Calculated properties

DFT-r2SCAN predicts that Fe4 Mn1 Se4 (P-43m) has a total magnetic moment per formula unit of 9.0 μB.